SnSiO4 [P21/c] by PET-MAD-S 1.6 (machine-learned potential) => unit cell volume 117.2 Å³, number of formula units Z 2
DyZn5 [P6/mmm] by r2SCAN => unit cell volume (6 atoms) 98.82 Å³, volume per atom 16.47 Å³
Gd4PdGa12 [Im-3m] by r2SCAN => unit cell volume (Z = 2) 639.9 Å³
YPt4Ag [F-43m] by r2SCAN => unit cell volume 426.2 Å³, number of formula units Z 4, volume per atom 17.76 Å³
chalcopyrite lithium aluminum ditelluride by r2SCAN0 => unit cell volume 476.1 Å³, number of formula units Z 4
Hg4ZnSe2Te3 [R3m] by LDA => unit cell volume (hexagonal axes) 925.5 Å³, number of formula units Z 3, volume per atom 30.85 Å³
erniggliite (Tl2SnAs2S6) by r2SCAN+rVV10 => unit cell volume (Z = 1) 276.9 Å³, volume per atom 25.17 Å³
ordered Zr0.75Ti0.25Te2 [P2/m] by optB88-vdW => unit cell volume 360.2 Å³, number of atoms in the cell 12
Au2GaAl6 [Immm] by r2SCAN => unit cell volume (18 atoms) 325.4 Å³, volume per atom 18.08 Å³
RhPt5Ag4 [P4/mmm] by r2SCAN => unit cell volume 158.4 Å³, number of formula units Z 1
Co2PtNiSi4 [Pm] by GFN1-xTB (tight binding) (remark: doubtful: it relaxed to a cell whose proportions differ from the given one's by over 8%) => unit cell volume 109.1 Å³, number of atoms in the cell 8
B2 IrAl [Pm-3m] by r2SCAN => unit cell volume (Z = 1) 26.85 Å³
SrBi2O6 [P-31m] by r2SCAN => unit cell volume (9 atoms) 144.2 Å³, volume per atom 16.03 Å³
Ti2NiAl9 [P-1] by HSE06 => unit cell volume (12 atoms) 185.0 Å³
Zr4CuP5 [P-3m1] by r2SCAN => unit cell volume 178.0 Å³, number of atoms in the cell 10
Hf2O [P-3m1] by HSE06 => unit cell volume 46.02 Å³, number of atoms in the cell 3, volume per atom 15.34 Å³